Simulation summary

Q: What does DFT (r2SCAN) give for CdSO4 in I-4?
A: The conventional cell volume (Z = 2) is 175.3 Å³ and the volume per atom is 14.61 Å³.

Q: What does DFT (r2SCAN) give for Pt2NiAl in P4/mmm?
A: The unit cell volume (4 atoms) is 54.16 Å³.

Task: estimate the DFT-LDA result for Cl4H2Sn2 in No. 14 (remark: doubtful: it relaxed to a cell whose proportions differ from the given one's by over 8%).
Answer: unit-cell volume 343.1 Å³, number of formula units Z 2 and volume per atom 21.44 Å³

Q: What does DFT (r2SCAN) give for Pd5SiY in No. 123?
A: The unit cell volume is 114.2 Å³, the number of atoms in the cell is 7 and the volume per atom is 16.31 Å³.

Q: What does r2SCAN+U give for Ni2O5ZnZr in No. 5?
A: The unit cell volume is 394.9 Å³ and the number of formula units Z is 4.

Task: estimate the DFT (r2SCAN) result for NbNi3 in R-3m.
Answer: unit cell volume (hexagonal axes) 434.5 Å³ and number of atoms in the cell 36

Q: What does r2SCAN+rVV10 give for Ba2CdF6 in Immm?
A: The conventional cell volume (18 atoms) is 307.5 Å³ and the volume per atom is 17.08 Å³.

Q: What does N12 give for Ni2YZr2 in No. 139?
A: The volume of the conventional unit cell is 196.1 Å³ and the number of formula units Z is 2.

Task: estimate the DFT (r2SCAN) result for BaPtZn3 in No. 221.
Answer: volume of the unit cell 116.8 Å³ and number of formula units Z 1

Q: What does HSE06+D3 give for GaS9SbSm4 in No. 41?
A: The unit cell volume is 2606 Å³ and the number of atoms in the cell is 120.

Q: What does r2SCAN+SOC give for CsCl-type RhY?
A: The unit cell volume (2 atoms) is 39.95 Å³.

Q: What does DFT (PBE) give for rutile niobium(IV) oxide in No. 136?
A: The conventional cell volume (Z = 2) is 71.89 Å³.

Task: estimate the DFT (r2SCAN) result for STa2 in No. 57.
Answer: unit cell volume 632.9 Å³ and number of formula units Z 12

Task: estimate the DFT (PBEsol) result for potassium orthomolybdate (K2MoO4) in No. 12.
Answer: volume of the conventional unit cell 503.6 Å³, number of atoms in the cell 28 and volume per atom 17.98 Å³

Task: estimate the hybrid DFT (HSE06) result for Lu2Si2S7 in C2/m.
Answer: cell volume V 521.6 Å³ and number of formula units Z 2

Task: estimate the DFT (r2SCAN) result for CePt2Y in No. 38.
Answer: volume of the conventional unit cell 183.8 Å³ and number of atoms in the cell 8